Calculated properties

Q: What does RPBE give for B2 CoFe (space group Pm-3m)?
A: The unit cell volume is 23.82 Å³ and the number of formula units Z is 1.

Q: What does PET-OMat-S (machine-learned potential) give for B2Al5As4Bi3 (space group R3m, No. 160)?
A: The conventional cell volume (hexagonal axes) is 1026 Å³ and the number of atoms in the cell is 42.